Simulation summary

tetragonal TlPb2F5 in I4/mmm, using the CsPb2F5 cell parameters by DFT (LDA) => calculated band gap Eg 3.42 eV